Q: What does SevenNet-l3i5 (machine-learned potential) give for Cs2LiCoF6 (space group P-3m1)?
A: The unit cell volume (10 atoms) is 176.5 Å³.

Q: What does r2SCAN give for Pb3ZnSSe3 (space group Amm2)?
A: The unit cell volume is 447.6 Å³ and the number of formula units Z is 2.

Q: What does r2SCAN give for Hf2ZnGe4 (space group Cmcm)?
A: The unit cell volume (28 atoms) is 483.6 Å³.

Task: estimate the r2SCAN result for Cu24AsSe6S5 (space group P1).
Answer: unit cell volume 574.9 Å³ and number of atoms in the cell 36

Task: estimate the revPBE result for Cu3Au-type VIr3.
Answer: unit cell volume (Z = 1) 56.81 Å³

Q: What does r²SCAN+U give for NaCo2TeO6 (space group Fdd2)?
A: The unit cell volume (Z = 8) is 906.4 Å³.

Task: estimate the PET-OMAD-S (machine-learned potential) result for Ti2SiO6 (space group C2).
Answer: unit cell volume 317.2 Å³ and number of formula units Z 2

Q: What does r2SCAN give for Rh2Ge (space group Fm-3m)?
A: The unit cell volume is 185.4 Å³ and the number of formula units Z is 4.